{"formula": "Ca3Ru2Ge7", "sg": "Cmmm", "xc": "r²SCAN", "Ru 4d electron count per atom (filled states)": 7.6, "mean energy of the filled ruthenium 4d states measured from the Fermi level [eV]": -2.57, "Ge 4s electron count per atom (filled states)": 1.5, "mean energy of the filled germanium 4s states measured from the Fermi level [eV]": -8.54, "Ge 4p electron count per atom (filled states)": 2.9, "mean energy of the filled germanium 4p states measured from the Fermi level [eV]": -3.00}
{"formula": "Ag2CuGaSe4", "sg": "I-4", "xc": "r²SCAN", "Ag 4d electron count per atom (filled states)": 9.7, "mean energy of the filled silver 4d states measured from the Fermi level [eV]": -3.72, "Cu 3d electron count per atom (filled states)": 9.6, "mean energy of the filled copper 3d states measured from the Fermi level [eV]": -2.41, "Ga 4s electron count per atom (filled states)": 1.0, "mean energy of the filled gallium 4s states measured from the Fermi level [eV]": -7.49}
{"formula": "ordered Hf₁.₅Zr₀.₅Cu", "sg": "No. 99", "xc": "r²SCAN", "Hf 5d electron count per atom (filled states)": 3.1, "mean energy of the filled hafnium 5d states measured from the Fermi level [eV]": -1.88, "Zr 4d electron count per atom (filled states)": 3.2, "mean energy of the filled zirconium 4d states measured from the Fermi level [eV]": -1.68, "Cu 3d electron count per atom (filled states)": 9.7, "mean energy of the filled copper 3d states measured from the Fermi level [eV]": -3.54}
{"formula": "BiPt₅Pd", "sg": "No. 123", "xc": "r²SCAN", "Bi 6p electron count per atom (filled states)": 3.0, "mean energy of the filled bismuth 6p states measured from the Fermi level [eV]": -4.24}
{"formula": "TlGd(SeO4)2", "sg": "P-3m1", "xc": "r²SCAN", "Gd 4f electron count per atom (filled states)": 7.1, "Gd 4f-band center vs. VBM (occupied states) [eV]": -2.18, "Se 4p electron count per atom (filled states)": 1.4, "Se 4p-band center vs. VBM (occupied states) [eV]": -5.14, "O 2p electron count per atom (filled states)": 4.8, "O 2p-band center vs. VBM (occupied states) [eV]": -1.93}
{"formula": "GaAg₅La₆", "sg": "No. 71", "xc": "r²SCAN", "La 5d electron count per atom (filled states)": 2.2, "mean energy of the filled lanthanum 5d states measured from the Fermi level [eV]": -1.79, "La 4f electron count per atom (filled states)": 0.1, "mean energy of the filled lanthanum 4f states measured from the Fermi level [eV]": -1.40, "Ag 4d electron count per atom (filled states)": 9.7, "mean energy of the filled silver 4d states measured from the Fermi level [eV]": -5.08}
{"formula": "Sn₂Pt₂Sr", "sg": "No. 129", "xc": "r²SCAN", "Pt 5d electron count per atom (filled states)": 9.2, "mean energy of the filled platinum 5d states measured from the Fermi level [eV]": -3.42, "Sn 5s electron count per atom (filled states)": 1.5, "mean energy of the filled tin 5s states measured from the Fermi level [eV]": -7.77, "Sn 5p electron count per atom (filled states)": 2.9, "mean energy of the filled tin 5p states measured from the Fermi level [eV]": -3.34}
{"formula": "OsThH₆", "sg": "No. 166", "xc": "r²SCAN", "H 1s electron count per atom (filled states)": 1.1, "H 1s-band center vs. VBM (occupied states) [eV]": -3.83}